DFT results

1. Zr6GeTe2 (P-62m): r²SCAN optical absorption per unit volume of a small spherical particle in water between 400 and 700 nm 16 μm²/μm³, optical absorption per unit volume of a small spherical particle in water between 700 and 1350 nm 3.7 μm²/μm³
2. RbK3I4 (P2/c): r²SCAN+rVV10 electric field gradient V_zz at Rb 0.26 ×10²¹ V/m², (V_xx − V_yy)/V_zz at the Rb site 0.41, magnitude of the Rb quadrupole coupling constant 0.840 MHz, maximum rubidium nuclear quadrupole resonance (NQR) frequency 0.432 MHz
3. film of Ta(110) on BAs(110): r²SCAN+rVV10 (remark: this method failed its lab check) ideal work of separation 3.85 J/m2, W_ad (capped at 2γ_metal) 3.85 J/m2, contact angle (CA) 70 °
4. AgCuZnSiTe₄ (I4̄, #82): r²SCAN+rVV10 modulus of rigidity 21 GPa, elastic modulus 57 GPa
5. NpTaO₄ (P2/c, #13): r²SCAN E above hull 0.0 meV atom⁻¹, E_coh 7.32 eV/atom, calculated density 10.01 g/cm³, formation energy with SOC -3.330 eV/atom
6. Ba₄CaCu₂V₄F₂₈ (C2, #5): r²SCAN+U first-neighbor distance r(V–F) 1.76 angstrom, first-neighbor distance r(Cu–F) 1.83 angstrom, first-neighbor distance r(Ca–F) 2.29 angstrom, first-neighbor distance r(Ba–F) 2.58 angstrom
7. BaInO₃ (Pm3̄m, #221): r²SCAN calculated density 6.55 g/cm³, E_compound − E_competing phases 129 meV atom⁻¹, electronic density of states at the Fermi level N(E_F) 0.60 per eV per atom
8. CaGa₂S₄ (P2₁/c, #14), Mg at the Ga position: r²SCAN, against HSE06's band edges acceptor level above the VBM 0.89 eV, deepest defect transition level, from the nearer of the VBM and CBM 0.89 eV, defect emission peak energy 1.81 eV, classical capture barrier 1.00 eV
9. BaMnSbF(100) surface (P4/nmm, #129), BaMnSbF-terminated, with BaMnSbF beneath, from the bulk band edges: HSE06 surface electron affinity 2.29 eV
10. CaMnNiAs₂ (I4̄m2, #119): r²SCAN modulus of rigidity 23.5 GPa, elastic modulus 62.2 GPa, lateral contraction ratio ν 0.32, calculated density 5.58 g/cm³, K 50.4 GPa, universal anisotropy index (5G_V/G_R + K_V/K_R − 6) 2.1
11. Sr4As2N (I4/mmm): PET-OMat-S (machine-learned potential) lowest optical-branch frequency at the BZ center (negative for an imaginary mode) 59.32 cm^-1
12. SnSeTe (P1): rev-vdW-DF2 formation enthalpy -0.15 eV/atom
13. Y₃Ag (P4/mmm, #123): r²SCAN interband contribution to ε_2 at 3 eV 8.4, interband contribution to ε_2 at 5 eV 4.6
14. YB₂C (Pbam, #55): r²SCAN cell volume per atom 10.8 A^3/atom
15. diamond cubic Si (Fd-3m), C on Si's site next to Ge on Si's site: HSE06 complex binding energy (Fermi energy at the valence band edge, energy cost of separating the pair) -0.09 eV, complex binding energy (Fermi energy at mid-gap, energy cost of separating the pair) -0.09 eV, complex binding energy (Fermi energy at the conduction band edge, energy cost of separating the pair) -0.09 eV, complex binding energy (neutral pair from neutral constituents, energy cost of separating the pair) -0.09 eV
16. WFeGe (F4̄3m, #216): r²SCAN energy separation ΔE to the next valence band 0.00 eV